{"formula": "AsSb3Sn2Zn2", "sg": "C2", "xc": "HSE06 + SOC", "electrical conductivity per relaxation time σ/τ of the undoped material in its most conductive direction at 300 K [×10¹⁸ per Ω m s]": 0.00089, "electrical conductivity per relaxation time σ/τ of the undoped material in its most conductive direction at 600 K [×10¹⁸ per Ω m s]": 0.081, "electrical conductivity per relaxation time σ/τ of the undoped material in its most conductive direction at 900 K [×10¹⁸ per Ω m s]": 0.53, "undoped σ/τ along the second-best conducting axis at 300 K [×10¹⁸ per Ω m s]": 0.00070, "undoped σ/τ along the second-best conducting axis at 600 K [×10¹⁸ per Ω m s]": 0.063, "undoped σ/τ along the second-best conducting axis at 900 K [×10¹⁸ per Ω m s]": 0.43}
{"formula": "Mg5Sb4Sr", "sg": "P-3m1", "xc": "HSE06 + SOC", "intrinsic σ/τ along the a axis at 600 K [×10¹⁸ per Ω m s]": 0.0076, "intrinsic σ/τ along the a axis at 900 K [×10¹⁸ per Ω m s]": 0.14}
{"formula": "pyrite-type MgTe2", "sg": "Pa-3", "xc": "HSE06 + SOC", "intrinsic conductivity per unit relaxation time (σ/τ) at T = 900 K [×10¹⁸ per Ω m s]": 0.00026}
{"formula": "Ga2SbP", "sg": "P-4m2", "xc": "HSE06 + SOC", "intrinsic σ/τ along the a axis at 600 K [×10¹⁸ per Ω m s]": 0.0028, "intrinsic σ/τ along the a axis at 900 K [×10¹⁸ per Ω m s]": 0.057, "ratio of c-axis electrical conductivity to relaxation time at 600 K without doping [×10¹⁸ per Ω m s]": 0.0021, "ratio of c-axis electrical conductivity to relaxation time at 900 K without doping [×10¹⁸ per Ω m s]": 0.043}
{"formula": "Cd2SeTe", "sg": "P-4m2", "xc": "HSE06 + SOC", "intrinsic conductivity per unit relaxation time (σ/τ) at T = 600 K [×10¹⁸ per Ω m s]": 5.6e-05, "intrinsic conductivity per unit relaxation time (σ/τ) at T = 900 K [×10¹⁸ per Ω m s]": 0.0041}
{"formula": "BTa", "sg": "Cmcm", "xc": "r2SCAN + SOC", "remark": "The undoped crystal's own electrons and holes change the coefficient by 10 μV/K or more up to 10²¹ per cm³ at 300 K, up to 10²¹ at 600 K and up to 10²¹ at 900 K, and the second set's often at heavier doping and lower temperature too. Those values, of which some even have their sign reversed, hang on the overlap, and on giving electrons and holes the same relaxation time. r2SCAN can close a real gap. HSE06 gives these bands no gap", "intrinsic σ/τ along the a axis at 300 K [×10¹⁸ per Ω m s]": 320, "intrinsic σ/τ along the a axis at 600 K [×10¹⁸ per Ω m s]": 320, "intrinsic σ/τ along the a axis at 900 K [×10¹⁸ per Ω m s]": 310, "ratio of b-axis electrical conductivity to relaxation time at 300 K without doping [×10¹⁸ per Ω m s]": 480, "ratio of b-axis electrical conductivity to relaxation time at 600 K without doping [×10¹⁸ per Ω m s]": 480, "ratio of b-axis electrical conductivity to relaxation time at 900 K without doping [×10¹⁸ per Ω m s]": 480}
{"formula": "chalcopyrite GaAlAs2", "sg": "I-42d", "xc": "HSE06 + SOC", "intrinsic σ/τ along the a axis at 900 K [×10¹⁸ per Ω m s]": 4.2e-05, "ratio of c-axis electrical conductivity to relaxation time at 900 K without doping [×10¹⁸ per Ω m s]": 4.2e-05}
{"formula": "BaCaMgP2", "sg": "Cmc21", "xc": "r2SCAN + SOC", "remark": "The undoped crystal's own electrons and holes change the coefficient by 10 μV/K or more up to 10¹⁸ per cm³ at 900 K, and the second set's often at heavier doping and lower temperature too. Those values hang on the gap, and on giving electrons and holes the same relaxation time. r2SCAN usually makes a gap too narrow. HSE06 gives these bands a gap of 1.38 eV", "intrinsic conductivity per unit relaxation time (σ/τ) at T = 600 K [×10¹⁸ per Ω m s]": 0.00013, "intrinsic conductivity per unit relaxation time (σ/τ) at T = 900 K [×10¹⁸ per Ω m s]": 0.0075}
{"formula": "AlIrTiZn", "sg": "F-43m", "xc": "HSE06 + SOC", "intrinsic conductivity per unit relaxation time (σ/τ) at T = 600 K [×10¹⁸ per Ω m s]": 0.016, "intrinsic conductivity per unit relaxation time (σ/τ) at T = 900 K [×10¹⁸ per Ω m s]": 0.32}
{"formula": "BeHgTe2", "sg": "Cm", "xc": "HSE06 + SOC", "intrinsic conductivity per unit relaxation time (σ/τ) at T = 900 K [×10¹⁸ per Ω m s]": 0.0011}
{"formula": "In2PSb", "sg": "I-42d", "xc": "r2SCAN + SOC", "remark": "The undoped crystal's own electrons and holes change the coefficient by 10 μV/K or more up to 10¹⁸ per cm³ at 600 K and up to 10¹⁹ at 900 K, and the second set's often at heavier doping and lower temperature too. Those values, of which some even have their sign reversed, hang on the gap, and on giving electrons and holes the same relaxation time. r2SCAN usually makes a gap too narrow. HSE06 gives these bands a gap of 0.69 eV", "intrinsic conductivity per unit relaxation time (σ/τ) at T = 300 K [×10¹⁸ per Ω m s]": 0.00034, "intrinsic conductivity per unit relaxation time (σ/τ) at T = 600 K [×10¹⁸ per Ω m s]": 0.051, "intrinsic conductivity per unit relaxation time (σ/τ) at T = 900 K [×10¹⁸ per Ω m s]": 0.33}
{"formula": "BaMgP2Sr", "sg": "Cmc2_1", "xc": "HSE06 + SOC", "intrinsic conductivity per unit relaxation time (σ/τ) at T = 900 K [×10¹⁸ per Ω m s]": 0.00025}
{"formula": "As2PtSi3", "sg": "P1", "xc": "HSE06 + SOC", "electrical conductivity per relaxation time σ/τ of the undoped material in its most conductive direction at 600 K [×10¹⁸ per Ω m s]": 0.0053, "electrical conductivity per relaxation time σ/τ of the undoped material in its most conductive direction at 900 K [×10¹⁸ per Ω m s]": 0.13, "undoped σ/τ along the second-best conducting axis at 600 K [×10¹⁸ per Ω m s]": 0.0037, "undoped σ/τ along the second-best conducting axis at 900 K [×10¹⁸ per Ω m s]": 0.085, "undoped σ/τ along the least conducting axis at 600 K [×10¹⁸ per Ω m s]": 0.0019, "undoped σ/τ along the least conducting axis at 900 K [×10¹⁸ per Ω m s]": 0.069}
{"formula": "Bi4CaO9", "sg": "P2/c", "xc": "r2SCAN + SOC", "remark": "The undoped crystal's own electrons and holes change the coefficient by 10 μV/K or more up to 10¹⁸ per cm³ at 900 K, and the second set's often at heavier doping and lower temperature too. Those values hang on the gap, and on giving electrons and holes the same relaxation time. r2SCAN usually makes a gap too narrow. HSE06 gives these bands a gap of 2.13 eV", "intrinsic conductivity per unit relaxation time (σ/τ) at T = 900 K [×10¹⁸ per Ω m s]": 0.0015}
{"formula": "Ca2CuP3Zn2", "sg": "P6_3/mmc", "xc": "HSE06 + SOC", "intrinsic conductivity per unit relaxation time (σ/τ) at T = 600 K [×10¹⁸ per Ω m s]": 0.0020, "intrinsic conductivity per unit relaxation time (σ/τ) at T = 900 K [×10¹⁸ per Ω m s]": 0.067}
{"formula": "Mo2Te6W", "sg": "P3m1", "xc": "HSE06 + SOC", "intrinsic conductivity per unit relaxation time (σ/τ) at T = 600 K [×10¹⁸ per Ω m s]": 0.0015, "intrinsic conductivity per unit relaxation time (σ/τ) at T = 900 K [×10¹⁸ per Ω m s]": 0.041}
{"formula": "AsCuS2", "sg": "Pnma", "xc": "r2SCAN + SOC", "remark": "The undoped crystal's own electrons and holes change the coefficient by 10 μV/K or more up to 10¹⁹ per cm³ at 600 K and up to 10²⁰ at 900 K, and the second set's often at heavier doping and lower temperature too. Those values, of which some even have their sign reversed, hang on the gap, and on giving electrons and holes the same relaxation time. r2SCAN usually makes a gap too narrow", "ratio of c-axis electrical conductivity to relaxation time at 300 K without doping [×10¹⁸ per Ω m s]": 8.3e-05, "ratio of c-axis electrical conductivity to relaxation time at 600 K without doping [×10¹⁸ per Ω m s]": 0.021, "ratio of c-axis electrical conductivity to relaxation time at 900 K without doping [×10¹⁸ per Ω m s]": 0.15}
{"formula": "Ge2W", "sg": "Pnma", "xc": "r2SCAN + SOC", "remark": "The undoped crystal's own electrons and holes change the coefficient by 10 μV/K or more up to 10²¹ per cm³ at 300 K, up to 10²¹ at 600 K and up to 10²¹ at 900 K, and the second set's often at heavier doping and lower temperature too. Those values hang on the overlap, and on giving electrons and holes the same relaxation time. HSE06 gives these bands no gap", "intrinsic σ/τ along the a axis at 300 K [×10¹⁸ per Ω m s]": 30, "intrinsic σ/τ along the a axis at 600 K [×10¹⁸ per Ω m s]": 34, "intrinsic σ/τ along the a axis at 900 K [×10¹⁸ per Ω m s]": 39, "ratio of b-axis electrical conductivity to relaxation time at 300 K without doping [×10¹⁸ per Ω m s]": 51, "ratio of b-axis electrical conductivity to relaxation time at 600 K without doping [×10¹⁸ per Ω m s]": 54, "ratio of b-axis electrical conductivity to relaxation time at 900 K without doping [×10¹⁸ per Ω m s]": 57}
{"formula": "AgPbPr", "sg": "P6_3mc", "xc": "r2SCAN + SOC", "remark": "The undoped crystal's own electrons and holes change the coefficient by 10 μV/K or more up to 10²⁰ per cm³ at 300 K, up to 10²⁰ at 600 K and up to 10²⁰ at 900 K, and the second set's often at heavier doping and lower temperature too. Those values, of which some even have their sign reversed, hang on the overlap, and on giving electrons and holes the same relaxation time. r2SCAN can close a real gap. In the DFT code and without spin-orbit coupling, HSE06 gives these bands no gap", "intrinsic conductivity per unit relaxation time (σ/τ) at T = 300 K [×10¹⁸ per Ω m s]": 41, "intrinsic conductivity per unit relaxation time (σ/τ) at T = 600 K [×10¹⁸ per Ω m s]": 42, "intrinsic conductivity per unit relaxation time (σ/τ) at T = 900 K [×10¹⁸ per Ω m s]": 44}
{"formula": "AgBaLaSTe2", "sg": "Cmcm", "xc": "HSE06 + SOC", "intrinsic σ/τ along the a axis at 900 K [×10¹⁸ per Ω m s]": 0.0012, "ratio of b-axis electrical conductivity to relaxation time at 900 K without doping [×10¹⁸ per Ω m s]": 0.00072, "ratio of c-axis electrical conductivity to relaxation time at 900 K without doping [×10¹⁸ per Ω m s]": 0.00029}
{"formula": "IIn", "sg": "Cmcm", "xc": "HSE06 + SOC", "intrinsic σ/τ along the a axis at 900 K [×10¹⁸ per Ω m s]": 0.0011, "ratio of b-axis electrical conductivity to relaxation time at 900 K without doping [×10¹⁸ per Ω m s]": 0.00059, "ratio of c-axis electrical conductivity to relaxation time at 900 K without doping [×10¹⁸ per Ω m s]": 0.0022}
{"formula": "GeHgS", "sg": "Pmmn", "xc": "HSE06 + SOC", "intrinsic σ/τ along the a axis at 300 K [×10¹⁸ per Ω m s]": 46, "intrinsic σ/τ along the a axis at 600 K [×10¹⁸ per Ω m s]": 49, "intrinsic σ/τ along the a axis at 900 K [×10¹⁸ per Ω m s]": 53, "ratio of b-axis electrical conductivity to relaxation time at 300 K without doping [×10¹⁸ per Ω m s]": 37, "ratio of b-axis electrical conductivity to relaxation time at 600 K without doping [×10¹⁸ per Ω m s]": 41, "ratio of b-axis electrical conductivity to relaxation time at 900 K without doping [×10¹⁸ per Ω m s]": 48}
{"formula": "SrAgScTe3", "sg": "P21/m", "xc": "r2SCAN + SOC", "remark": "The undoped crystal's own electrons and holes change the coefficient by 10 μV/K or more up to 10¹⁸ per cm³ at 600 K and up to 10¹⁹ at 900 K, and the second set's often at heavier doping and lower temperature too. Those values hang on the gap, and on giving electrons and holes the same relaxation time. r2SCAN usually makes a gap too narrow. HSE06 gives these bands a gap of 0.81 eV", "electrical conductivity per relaxation time σ/τ of the undoped material in its most conductive direction at 300 K [×10¹⁸ per Ω m s]": 0.00039, "electrical conductivity per relaxation time σ/τ of the undoped material in its most conductive direction at 600 K [×10¹⁸ per Ω m s]": 0.080, "electrical conductivity per relaxation time σ/τ of the undoped material in its most conductive direction at 900 K [×10¹⁸ per Ω m s]": 0.59, "undoped σ/τ along the second-best conducting axis at 300 K [×10¹⁸ per Ω m s]": 0.00023, "undoped σ/τ along the second-best conducting axis at 600 K [×10¹⁸ per Ω m s]": 0.050, "undoped σ/τ along the second-best conducting axis at 900 K [×10¹⁸ per Ω m s]": 0.38}
{"formula": "Cd3BeTe4", "sg": "P-43m", "xc": "r2SCAN + SOC", "intrinsic conductivity per unit relaxation time (σ/τ) at T = 900 K [×10¹⁸ per Ω m s]": 0.00049}